When the H_i defect in Al2SiTe (space group I-42d, No. 122) is calculated with DFT-HSE06, the (+1/-1) transition level above the valence band is 0.82 eV and the (+1/-1) transition level below the conduction band is 0.76 eV.